Formula  Space group  Case  Functional  Remark  Result
Co3Zr3Ge2P  P-62m, no. 189  -  r²SCAN  -  computed band gap 0.00 eV
PtZnC4N4  P42/mcm  -  r²SCAN  -  formation energy 0.05 eV per atom
BaSc2Si3O10  P21/m  Zr on Sc's site  r2SCAN with HSE06 band edges  -  zero phonon line (hole capture at charge 0) 5.43 eV; relaxation energy (hole capture at charge 0) 1.23 eV; mean phonon energy (hole capture at charge 0) 70 meV; lower bound on the Huang Rhys factor (hole capture at charge 0) 17.4; classical barrier to nonradiative capture (hole capture at charge 0) 3.61 eV; emission peak if radiative (hole capture at charge 0) 4.21 eV
V2TiC3  Immm, no. 71  -  r²SCAN  -  volume 9.3 Å³ per atom
PaMnNaSe4  Imma, no. 74  -  r2SCAN+rVV10  -  volume 26.1 Å³ per atom
TiSn2V3P6O24  P1, no. 1  -  r2SCAN+U  -  distance to the next valence band of its spin 0.01 eV; distance to the valence top of the other spin 1.39 eV
K3H5P4O14  C2/c, no. 15  -  r²SCAN  -  bulk modulus 24 GPa
Mo3Se4S2  P3m1  -  r2SCAN+rVV10  without LO-TO splitting  highest zone-center phonon 457 cm⁻¹
Fr2BiCu3F11  Cm  -  r2SCAN+U  -  volume 17.6 Å³ per atom
Ta2TiIn2Se6  C2/m, no. 12  -  r2SCAN+rVV10  -  quadrupole coupling size (Ti) 11.0 MHz; highest NQR line (Ti) 2.16 MHz; field gradient Vzz (Ta) 9.48 ×10²¹ V/m²; field gradient's asymmetry (Ta) 0.62; quadrupole coupling size (Ta) 726 MHz; highest NQR line (Ta) 149 MHz
Au3Sm3Sb4  I-43d, no. 220  -  r2SCAN+rVV10  -  bulk over shear modulus 1.94; longitudinal sound speed 3.83 km/s; transverse sound speed 2.12 km/s; mean sound speed 2.36 km/s; Debye temperature 241 K; minimum lattice thermal conductivity 0.53 W/(m K)
EuLuAgTe3  Cmcm  -  r2SCAN+rVV10  -  electron density of states mass 0.71 m_e; effective density of conduction states at 300 K 1.5e+19 per cm³; distance to the next conduction band of its spin 0.13 eV; distance to the conduction bottom of the other spin 0.08 eV; hole mass 24 m_e; hole density of states mass 11 m_e
VHfSe2Te2  P-3m1, no. 164  -  rev-vdW-DF2  -  density 7.314 g/cm³; mean distance to the nearest neighbour 2.702 Å; lattice constant a 3.674 Å; lattice constant c 12.48 Å; mean distance from the V site to its 6 nearest neighbours 2.553 Å
Na2AcNpO6  P21/c  -  r2SCAN shifted to the HSE06 gap  -  refractive index at 589 nm (at 13° from c) 2.07; refractive index at 589 nm (at 22° from a) 2.08; refractive index at 589 nm (along b) 2.09
Nb2PuK3O9  P-3m1, no. 164  -  r2SCAN+U  -  electrons per atom (filled shells, K 3p) 5.9; band centre from the valence band top (filled shells, K 3p) -11.50 eV; electrons per atom (filled shells, Pu 6d) 1.6; band centre from the valence band top (filled shells, Pu 6d) -3.13 eV; electrons per atom (filled shells, Pu 5f) 4.6; band centre from the valence band top (filled shells, Pu 5f) -1.86 eV
melt-quenched amorphous Al2O3-TiO2 (37 mol% Al2O3, balance TiO2)  -  -  r2SCAN+rVV10  a learned potential made the glass  density 3.55 g/cm³
A7 P  R-3m  -  r2SCAN+rVV10  -  mean Bader charge (P) 0.00 e
Ga5As4Sb  I-4m2, no. 119  lattice parameters set to In5As4Sb values  r²SCAN  -  lowest optical phonon at the zone centre (negative if imaginary) 49.54 cm⁻¹
Ca2NiPdZn  Imm2  -  r²SCAN  -  phonon-limited resistivity at 300 K 11.0 μΩ cm
Y2GeS  R-3m, no. 166  -  r²SCAN  -  formation energy -1.69 eV per atom
ScV2  P6/mmm  +1% biaxial strain in the (0001) plane  r²SCAN  -  lattice constant a 4.566 Å; lattice constant c 2.755 Å; density 4.901 g/cm³; mean distance to the nearest neighbour 2.676 Å; shortest distance from V to its first shell of neighbours 2.636 Å; longest distance from V to its first shell of neighbours 2.975 Å
α-ReCsO4  I4_1/amd, no. 141  -  r²SCAN  -  electron mass (in the ab plane) 2.7 m_e; electron mass (along c) 8.0 m_e
ZnMg2O3  P-3m1, no. 164  holes  r2SCAN + spin-orbit coupling  -  Seebeck coefficient at 300 K (doping 1e+18 per cm³) 691 μV/K; Seebeck coefficient at 300 K (doping 1e+19 per cm³) 493 μV/K; Seebeck coefficient at 300 K (doping 1e+20 per cm³) 298 μV/K; Seebeck coefficient at 300 K (doping 1e+21 per cm³) 128 μV/K
Ni12MnGe2Si10  Pmmm, no. 47  -  r²SCAN  -  volume 12.3 Å³ per atom
Mg4PbTe2Se3  Cm, no. 8  -  PET-MAD-S 1.6 (machine-learned potential)  -  shear modulus (Hill average) 9.98 GPa; Young's modulus (Hill average) 27.29 GPa; Poisson's ratio (Hill average) 0.368; longitudinal speed of sound in a polycrystal 3.346 km/s; transverse speed of sound in a polycrystal 1.530 km/s; elastic Debye temperature 163.3 K
CuNa2H3  Cmce, no. 64  Na interstitial (Na_i), in equilibrium with the competing phases the host would decompose into  r2SCAN with HSE06 band edges  -  formation energy with Fermi level at valence band top (charge +1) -0.36 eV
AuCoSc2  P4/mmm, no. 123  -  r²SCAN  -  states at the Fermi level per eV per atom of its element (Sc 3d) 0.52; states at the Fermi level per eV per atom of its element (Co 3d) 0.16; states at the Fermi level per eV per atom of its element (Au 5d) 0.091
ZnCs2I2Br2  Ama2, no. 40  -  r2SCAN+rVV10  -  field gradient Vzz (Zn) -0.54 ×10²¹ V/m²; field gradient's asymmetry (Zn) 0.15; quadrupole coupling size (Zn) 1.61 MHz; highest NQR line (Zn) 0.480 MHz; field gradient Vzz (I) 32.2 ×10²¹ V/m²; field gradient's asymmetry (I) 0.07
AgYBaSe3  Cmcm, no. 63  Fe-for-Y substitution (Fe_Y)  DD-RSH-CAM  -  transition level above valence band (0/-1) 0.57 eV; transition level below conduction band (0/-1) 1.82 eV
Rh2La2Ge  C2/c, no. 15  -  r²SCAN  -  formation energy -0.89 eV per atom
CuZnO5As  Pnnm, no. 58  -  r²SCAN  -  formation energy -1.18 eV per atom
Ga2NiSc2  Amm2, no. 38  -  r²SCAN  -  shear modulus 49.4 GPa; Young's modulus 126 GPa; Poisson ratio 0.28; density 5.61 g/cm³; hydrostatic bulk modulus 90.0 GPa; universal anisotropy index 0.60